## NH5VSe2O7 [P21/m]
HSE06 results
calculated band gap: 3.5 eV